First-principles data

Al2S4Te (C2/m) was studied in r2SCAN+D3(BJ), where its unit cell volume (Z = 2) equals 324.9 Å³.
Within PET-OMat-S (machine-learned potential), CCrHfN (P3m1) is found to have a unit cell volume (4 atoms) of 40.62 Å³.
Within HSEsol+SOC, zinc tin antimonide (I-42d) is found to have a unit cell volume of 490.5 Å³ and a number of formula units Z of 4.
Within DFT-r2SCAN, Cu2SeTe (P4mm) is found to have a unit cell volume of 85.56 Å³, a number of formula units Z of 1 and a volume per atom of 21.39 Å³.
BO4V (Cmmm) was studied in DFT-PBEsol, where its unit cell volume equals 97.75 Å³ and its number of formula units Z equals 2.
Within DFT-r2SCAN, chalcopyrite silver gallium selenide is found to have a unit cell volume (Z = 4) of 398.0 Å³.
AlMgY (F-43m) was studied in DFT-r2SCAN, where its unit cell volume equals 324.1 Å³ and its number of atoms in the cell equals 12.
Within DFT-PBE, trirutile Bi2MgO6 is found to have a unit cell volume (18 atoms) of 246.1 Å³.
Fe3MgRh4 (R-3m) was studied in DFT-r2SCAN, where its unit cell volume (hexagonal axes, Z = 3) equals 328.6 Å³.
Li7Sn3 (P21/m) was studied in DFT-PBE, where its unit cell volume (20 atoms) equals 366.8 Å³ and its volume per atom equals 18.34 Å³.
Within DFT-PBEsol, AgMg (R-3m) is found to have a unit cell volume (hexagonal axes) of 108.7 Å³ and a number of formula units Z of 3.
Ge12Si3Sn (P3m1) was studied in BEEF-vdW, where its unit cell volume equals 386.9 Å³, its number of atoms in the cell equals 16 and its volume per atom equals 24.18 Å³.
Within PBE0, B2CaHfO6 (R3) is found to have a unit cell volume (hexagonal axes, Z = 9) of 1027 Å³ and a volume per atom of 11.41 Å³.
Within vdW-DF3-opt1, InO3Sn (P-31m) is found to have a unit cell volume (10 atoms) of 170.7 Å³ and a volume per atom of 17.07 Å³.
Within DFT-r2SCAN, LaOSeTl (P-3m1) is found to have a unit cell volume of 205.8 Å³ and a number of atoms in the cell of 8.
SnZnS2 (P63mc) was studied in r2SCAN+rVV10, where its unit cell volume (8 atoms) equals 186.3 Å³ and its volume per atom equals 23.29 Å³.
CuGa2Li2 (R-3m) was studied in DFT-r2SCAN, where its unit cell volume (hexagonal axes, 15 atoms) equals 202.8 Å³.
Se8Sn3Ta (P-3m1) was studied in rev-vdW-DF2, where its unit cell volume (Z = 1) equals 302.6 Å³ and its volume per atom equals 25.22 Å³.
Within DFT-PBEsol, Ni9TiYZr (R3m) is found to have a unit cell volume (hexagonal axes, Z = 3) of 461.5 Å³ and a volume per atom of 12.82 Å³.
AlCuPt2 (Cmmm) was studied in DFT (LDA), where its unit cell volume (8 atoms) equals 107.4 Å³ and its volume per atom equals 13.43 Å³.
SiTi3 (I4/mmm) was studied in DFT-r2SCAN, where its unit cell volume equals 125.0 Å³ and its number of atoms in the cell equals 8.
Li2N2Ti (P-3m1) was studied in DFT-r2SCAN, where its unit cell volume (Z = 1) equals 43.75 Å³.
CdNbO6V (Amm2) was studied in DFT-r2SCAN, where its unit cell volume equals 336.3 Å³ and its number of atoms in the cell equals 18.
Within DFT-PBEsol, CGe5Si6 (C2) is found to have a unit cell volume (24 atoms) of 454.1 Å³ and a volume per atom of 18.92 Å³.
Sc4As2PSe (P4/mmm) was studied in PET-OMat-S (machine-learned potential), where its unit cell volume (Z = 1) equals 160.9 Å³.
Within HSEsol, Ge4PbS2Se3 (R3m) is found to have a unit cell volume (hexagonal axes, 30 atoms) of 669.6 Å³ and a volume per atom of 22.32 Å³.
Within PET-OMat-S (machine-learned potential), Zn2Sn2As3P (C2) is found to have a unit cell volume of 408.2 Å³ and a number of atoms in the cell of 16.
Within DFT-r2SCAN, Ag2CdSiTe4 (I-4) is found to have a unit cell volume of 505.3 Å³, a number of atoms in the cell of 16 and a volume per atom of 31.58 Å³.
Within r2SCAN+rVV10, Ho3Li4ScTe8 (P3m1) is found to have a unit cell volume (16 atoms) of 478.9 Å³.
Within DFT-r2SCAN, Ce2FeIr3Si4 (P-4m2) is found to have a unit cell volume of 166.9 Å³ and a number of formula units Z of 1.
Within r2SCAN+SOC, L12-ordered Au3Cu is found to have a unit cell volume of 63.93 Å³ and a number of atoms in the cell of 4.
Ir5W4Zn (P4/mmm) was studied in DFT-PBEsol, where its unit cell volume (Z = 1) equals 144.8 Å³.